First-principles data

According to DFT-PBEsol, hcp nickel (#194) (remark: doubtful) has an average v$_{F}$ of 1.949 10⁵ m/s.

At the DFT (r2SCAN) level, L12 MnNi$_{3}$ (#221) (same cell size and shape as Ni$_{3}$Pd) (remark: doubtful) shows an average v$_{F}$ of 4.095 10⁵ m/s.

At the hybrid DFT (HSE06) level, CrB-type strontium monosilicide (remark: doubtful) shows an average v$_{F}$ of 4.211 10⁵ m/s.